compound, symmetry, system, method, remark, result, experimental value
Ag2La, #74, -, DFT-r2SCAN, -, rms displacement along one axis at 0 K (La) 0.042 Å; rms displacement along one axis at 0 K (Ag) 0.045 Å, -
NbBa2F8, #8, -, DFT-HSE06, -, electronic permittivity 2.45; refractive index 1.57; birefringence 0.023; reflectance below the gap 0.049; electronic polarisability 13.2 Å³ per formula unit, -
In3Ag3Sc2, #47, -, DFT-r2SCAN, -, states at the Fermi level per eV per atom of its element (Sc 3d) 1.51; states at the Fermi level per eV per atom of its element (Ag 4d) 0.093; states at the Fermi level per eV per atom of its element (In 5s) 0.052; states at the Fermi level per eV per atom of its element (In 5p) 0.47, -
La3AgSiSe7, P63, "Sr on Ag's site, in the growth that favours it most", r2SCAN with HSE06 band edges, -, formation energy with Fermi level at valence band top (charge +1) 0.49 eV; formation energy with Fermi level at valence band top (charge 0) 2.80 eV, -
Co2CaB6, #71, -, the RPA on formation and cohesion (on r2SCAN's orbitals), from ferromagnetic hcp Co, formation energy by the RPA -0.31 eV per atom, -
MoZrSi(100) surface, #62, t_film = 13.9 Å, BLYP, -, theoretical band gap 0.0 eV, -
ordered MgSe0.5S0.5, #29, 2/2 SL, DFT-PBEsol, doubtful, hole mass (harmonic mean over directions) 0.656 m_e, -
SnMgP2, #122, "tin vacancy, Δμ at the growth limit of lowest defect ΔHf", r2SCAN with HSE06 band edges, further charges may be stable, formation energy with Fermi level at valence band top (charge -4) 11.14 eV, -
GaZn2Ir, #194, -, DFT-r2SCAN, -, unscreened plasma energy of free electrons 5.82 eV; least unscreened plasma energy over polarisations 4.79 eV; lowest plasmon 16.55 eV; sunlight absorbed by an opaque piece 40 %; daylight through a 10 nm film 32 %; width of hyperbolic range 0.00 eV, -
VI2, #166, -, r2SCAN+U+rVV10, -, Curie Weiss temperature 5.7 K, VI2 (black): Curie-Weiss temperature = -140 K
Mg30NiNbO32, P4/mmm, -, r2SCAN+U, -, energy above hull 74 meV/atom; density 3.84 g/cm³, -
ZnBr2, #142, "neutral bromine vacancy, 16d (0, 0.25, 0.0), Br-rich chemical potentials", r2SCAN+rVV10, -, formation energy 3.3 eV, -
Pt3Mg2O8, #12, native platinum interstitial, DFT-HSE06, -, transition level above valence band (+2/0) 1.36 eV; transition level below conduction band (+2/0) 1.68 eV; transition level above valence band (0/-1) 1.99 eV; transition level below conduction band (0/-1) 1.05 eV; transition level above valence band (-1/-2) 2.67 eV; transition level below conduction band (-1/-2) 0.37 eV, -
AgCa3, #187, -, r2SCAN+D3(BJ), -, density of states within about 0.2 eV of the Fermi level 0.836 states/eV per atom, -
ordered AuIn0.5Ga0.5Te2, #121, -, DFT-r2SCAN, -, formation energy -0.3 eV/atom, -
PdCs5O2Se, #123, -, r2SCAN+rVV10, -, theoretical whole band gap of the insulating spin 1.54 eV, -
"I4/mcm Ta5Si3(110) on Fm-3m Ag(110), fit 3", -, -, r2SCAN+rVV10, -, work of separation 2.85 J/m²; shortest distance across 2.47 Å; contact potential -0.0127 eV, -
Ni2B on diamond(111), -, -, r2SCAN with HSE06 band edges, this method failed its lab check, electron barrier 4.56 eV; hole barrier 0.74 eV, -
ZrSiO4, I41/amd, "Ca migration by the interstitial mechanism, zircon-type, charge +2", DFT-r2SCAN, -, migration barrier (along [0 0 1]) 0.07 eV; upper bound on the migration barrier (in all three dimensions) 1.78 eV, -
P-4m2 Ga2AsP(100) [zincblende (110)] covered by R3m KNO3(11-20), -, -, r2SCAN+rVV10, -, work of separation 0.343 J/m²; shortest distance across 2.13 Å; interface dipole -1.49 eV, -
ZrZnGe2, P4/nmm, -, DFT-r2SCAN, -, "electrons per atom (filled shells, Zr 4d) 3.3; band centre from the Fermi level (filled shells, Zr 4d) -2.85 eV; electrons per atom (filled shells, Zn 3d) 9.9; band centre from the Fermi level (filled shells, Zn 3d) -8.35 eV; electrons per atom (filled shells, Ge 4s) 1.4; band centre from the Fermi level (filled shells, Ge 4s) -9.12 eV", -
InIr2B, #44, -, DFT-r2SCAN, -, field gradient Vzz (In) -12.8 ×10²¹ V/m²; field gradient's asymmetry (In) 0.78; quadrupole coupling size (In) 239 MHz; highest NQR line (In) 37.9 MHz; field gradient Vzz (B) 0.51 ×10²¹ V/m², -
FeNiSe4, #14, -, r2SCAN and PBEsol+U, -, static dielectric constant 18, -
GaHg2CuSe4, #82, -, DFT-HSE06, -, theoretical least direct gap 0.49 eV; theoretical band gap with spin-orbit coupling 0.39 eV; theoretical least direct gap with spin-orbit coupling 0.39 eV, -